According to r²SCAN+rVV10 with HSE06 band edges, Ni_In in In5AgSe8 in P-42m (Wyckoff position 1b at (0.5, 0.5, 0.5), most favourable chemical potential limit for the defect) (remark: further charges may be stable) has a formation energy at the VBM for charge state -1 of 1.45 eV and a formation energy at the VBM for charge state -2 of 2.95 eV.
At the r²SCAN with HSE06 band edges level, N_i in Al17O21N3 in P1 (optimal growth conditions for forming the defect) (remark: further charges may be stable) shows a formation energy at the VBM for charge state -3 of 17.00 eV.
At the r²SCAN with HSE06 band edges level, Al_Si in Ga4SiO8 in C2/m (optimal growth conditions for forming the defect) (remark: further charges may be stable) shows a formation energy at the VBM for charge state +1 of 0.82 eV, a formation energy at the VBM for charge state 0 of 0.62 eV and a formation energy at the VBM for charge state -1 of 1.86 eV.
At the r²SCAN with HSE06 band edges level, N_O in zinc antimonate (ZnSb2O6) in P4_2/mnm (Wyckoff 4f, x = 0.31, y = 0.31, z = 0, most favourable chemical potentials for this defect) shows a formation energy at the VBM for charge state +2 of 2.69 eV, a formation energy at the VBM for charge state 0 of 3.33 eV and a formation energy at the VBM for charge state -1 of 5.80 eV.